| formula | symmetry | functional | result |
|---|---|---|---|
| ThCBr | C2/m | r²SCAN+rVV10 | unit cell volume 282.1 Å³; number of formula units Z 4; volume per atom 23.51 Å³ |
| ordered HgSe$_{0.4}$Te$_{0.6}$ | R3m | SevenNet-l3i5 (machine-learned potential) | unit cell volume (hexagonal axes, 30 atoms) 1034 Å³ |